Computed values

| Formula | Symmetry | Case | Method | Remark | Result |
|---|---|---|---|---|---|
| In0.0625Al0.3125Ga0.625N/AlN heterostructure, (0001) orientation, at the in-plane lattice constant of AlN | - | - | HSE06+SOC | - | electron barrier from the first layer into the second 1.303 eV; calculated first layer's gap 3.523 eV; calculated second layer's gap 5.636 eV |
| BaNbSbO6 | P-31c | - | r2SCAN meta-GGA | - | bulk modulus 92 GPa |
| MgAl2Se4 | R-3m | at 600 K | r2SCAN+rVV10 | - | lattice thermal conductivity (a) 7.3 W/(m K); lattice thermal conductivity (b) 7.3 W/(m K); lattice thermal conductivity (c) 1.1 W/(m K) |
| Pd2SBr2 | I4_1/amd, No. 141 | - | r2SCAN+rVV10 shifted to the HSE06 gap | - | calculated onset above band gap 0.39 eV; onset of direct absorption at 10 per μm 2.45 eV; direct absorption at 589 nm 0.00 per μm; efficiency of an ideal solar cell 0.5 μm thick by direct absorption 12.6 % |
| PaCoGe(10-12) surface | P6_3mc, No. 186 | NM calculation | r2SCAN meta-GGA | may be polar | surface energy 1.45 J/m2 |
| Zn3BeTe4 | P-43m, No. 215 | - | derived from HSE06, and from the study of doping limits (r2SCAN+rVV10, against HSE06's band edges) | - | span between the two doping limits 2.41 eV |
| TlCrS2 | R3m | - | r2SCAN meta-GGA | - | electrons per atom (filled shells, Tl 6s) 1.8; band centre from the valence band top (filled shells, Tl 6s) -5.39 eV; electrons per atom (filled shells, Tl 6p) 1.0; electrons per atom (filled shells, Cr 3d) 4.7; band centre from the valence band top (filled shells, Cr 3d) -2.56 eV; electrons per atom (filled shells, S 3p) 4.7 |
| GeSi3 | P-6m2 | -1% biaxial strain in the (0001) plane | SOGGA11-X | - | calculated smallest direct gap 3.304 eV |